Calculated properties

According to r2SCAN, the Pd-Cu-In compound Pd₃Cu₂In₂ in C2/m, no. 12 has a Pd 4d electron count per atom (filled states) of 9.4, a mean energy of the filled palladium 4d states measured from the Fermi level of -3.05 eV, a Cu 3d electron count per atom (filled states) of 9.8, a mean energy of the filled copper 3d states measured from the Fermi level of -2.71 eV, an In 5s electron count per atom (filled states) of 1.1 and a mean energy of the filled indium 5s states measured from the Fermi level of -6.46 eV.
At the r2SCAN level, a NaY(PO₄)F(110) slab in C2/m, no. 12 (F-terminated, with O beneath) shows a surface energy γ of 0.85 J/m^2.
According to r2SCAN, Be₇BP₃ in P222₁, no. 17 has a density ρ of 2.25 g/cm^3, an energy of cohesion of 4.12 eV per atom and an electronic density of states at the Fermi level N(EF) of 0.01 per eV per atom.
According to r2SCAN+rVV10, MgCd₂As₂ (magnesium cadmium arsenide) in P3̄m1, no. 164 has a computed bandgap of 0.39 eV.
At the r2SCAN+U level, MgMo₂O₂(PO₄)₂ in P1̄, no. 2 (at 600 K) shows a phonon thermal conductivity of 3.1 W m-1 K-1, a lattice thermal conductivity without isotope scattering of 3.1 W m-1 K-1, a lattice thermal conductivity of a polycrystal with 100 nm grains of 2.8 W m-1 K-1, a phonon thermal diffusivity Dph of 1.0 mm²/s, a volumetric heat capacity at constant volume of 3.02 MJ/(m³ K) and a heat-capacity-weighted relative anharmonic linewidth (% of phonon frequency) of 4.1.
At the LDA level, Ca₂RuPtO₆ (calcium ruthenium platinum oxide) in C2/m, no. 12 shows a N(E) within ~0.4 eV of EF of 0.370 states/eV per atom, a spin polarisation near the Fermi level of -6.24 % and a highest spin moment of any atom of 1.005 μ_B.
At the PBE0 level, the Sr-Zn-Cd-Bi compound Sr₄ZnCdBi₄ in Cm, no. 8 (+3.6% biaxial strain in the (001) plane) (remark: doubtful) shows a computed direct band gap of 0.805 eV.
According to r2SCAN, Pb₂FeTaO₆ (lead iron tantalum oxide) in P4/mmm, no. 123 (-2.4% biaxial strain in the (110) plane) (remark: not the ground state) has an out-of-plane strain normal to (110) of 1.968 %.